Pb2SSe (space group I41/amd), (110) surface, 8.5 Å film / HSE / valence band maximum below the vacuum level: 5.0 eV
SrPdTeO6 (space group P312), (11-20) surface, ending in 2 O over O, from the bulk band edges / HSE / valence band maximum below the vacuum level: 8.3 eV
Ga-1212 (GaCu2YSr2O7), (411) facet, outermost layer O, subsurface O (out of Cu2O5) and Sr, from the bulk band edges / HSE / valence band maximum below the vacuum level: 5.2 eV
CaZn7O8 (space group P3m1), (11-20) surface, ending in O over Zn4O2, from the bulk band edges / HSE / valence band maximum below the vacuum level: 7.2 eV
AlGaP2(01-18) slab (space group R3m), outermost layer AlGaP2, subsurface AlGaP2, from the bulk band edges / HSE / valence band maximum below the vacuum level: 5.9 eV
melilite-type ZnSr2Si2O7(110) slab, outermost layer SiO, subsurface 2 O, from the bulk band edges / HSE / valence band maximum below the vacuum level: 7.5 eV
CsNO3 (space group P31), (11-20) surface, ending in O (out of 3 O) over O, CsN (out of Cs3N3O2), half a plane of O and 2 O, from the bulk band edges / HSE / valence band maximum below the vacuum level: 7.1 eV
Zn2SrCs2S4(010) slab (space group C2/m), 6.1 Å film / HISS / valence band maximum below the vacuum level: 4.4 eV
Ga2Ag2Te3S(001) slab (space group C2), outermost layer half a plane of Te, subsurface Ag, from the bulk band edges / HSE / valence band maximum below the vacuum level: 6.0 eV
PtSnS (space group Pca21), (100) surface, 15.3 Å film / HSE / valence band maximum below the vacuum level: 4.9 eV
FeHP2O7(001) slab (space group P21/c), outermost layer H, subsurface Fe, from the bulk band edges / r²SCAN+U / valence band maximum below the vacuum level: 9.8 eV
CuGaSeS (space group Cc), (11-1) surface, ending in Cu over S, from the bulk band edges / r²SCAN / valence band maximum below the vacuum level: 5.2 eV